First-principles data

We ran r²SCAN on Mo5V2 (C2/m, #12) and found that its energy of the highest-frequency phonon mode is 38 meV.

We ran r²SCAN on Si on Al's site next to a vacancy of La in rhombohedral LaAlO3 (R-3c) and found that its binding energy for (Si(Al)-V(La))[2-] formed from Si(Al)[+] + V(La)[3-] (isolated defects minus complex) is 0.39 eV.

When GaIr4La (P6/mmm, #191) is calculated with r²SCAN, the reflectance at a wavelength of 450 nm is 59 %, the reflectance at a wavelength of 550 nm is 52 %, the reflectance at a wavelength of 633 nm is 60 % and the reflectance at a wavelength of 650 nm is 60 %.

We ran r²SCAN on ZrSbP3O12 (R3c, #161) (remark: has imaginary modes) and found that its electronic dielectric constant is 2.77, its refractive index (RI) is 1.67, its optical anisotropy Δn is 0.026, its R (below E_g) is 0.062, its α_e is 21.7 Å³ per formula unit and its frequency of the highest polar LO mode is 1277 cm-1.

We ran r²SCAN on PtNi8Sc3 (R3m, #160) (remark: the magnetic order is undecided) and found that its largest site-resolved magnetic moment is 0.32 μ_B, its μ_0M is 0.12 T, its Fermi-level spin polarization magnitude is 38 % and its lowest energy among non-FM spin configurations, referenced to FM is 4 meV per magnetic atom.

When AgSrI2Br (C2, #5) (at the lattice parameters of BaAgI2Br) is calculated with r2SCAN+D3(BJ), the lowest zone-center optical phonon frequency (negative if imaginary) is 19.49 cm-1, the average electronic part of the relative permittivity is 3.788 and the direction-averaged n(0) is 1.946.

When mobile holes (h⁺) in Ga4AsP3 (P-43m, #215) is calculated with HSE06+SOC, the peak τ-scaled power factor σS²/τ at 300 K under the constraint abs(S) ≥ 100 μV K⁻¹ is 10 ×10¹⁰ W/(m K² s).

When In5P4Sb (I-4m2, #119) is calculated with r²SCAN, the volume per atom is 27.5 Å³/atom.

We ran r²SCAN on La2Pd4GaSb3 (P-4m2) and found that its shortest Pd–Ga distance is 2.61 Å, its shortest Pd–Sb distance is 2.61 Å and its shortest La–Sb distance is 3.43 Å.

When InMg2AgTe4 (I-42m, #121) is calculated with HSE06+SOC, the intrinsic Seebeck coefficient at 900 K is -579 μV K⁻¹.

When NaYRuH6 (F-43m) is calculated with GGA-PBEsol, the bulk modulus is 71 GPa.

When C5H5NO3S (P21/c) is calculated with r2SCAN+SOC, the r2SCAN gap with SOC is 3.11 eV.

When Ba2Ni9B6 (R-3m) is calculated with r²SCAN, the total magnetic moment per atom is 0.00 μB per atom.

When ScAl3N4 (R3m) (on the lattice of GaAl3N4) is calculated with HSE, the computed E_g (direct) is 4.495 eV.

We ran r2SCAN+rVV10 on Sn3TlTe4 (Cmmm, #65) and found that its formation energy per atom is -0.28 eV atom⁻¹.

We ran r²SCAN on Sr5MgIn4 (P4/mmm) and found that its cell length a is 4.112 Å, its c lattice constant is 20.13 Å, its ρ is 4.496 g cm⁻³, its average distance from each atom to its closest neighbor is 3.521 Å and its minimum interatomic distance is 3.505 Å.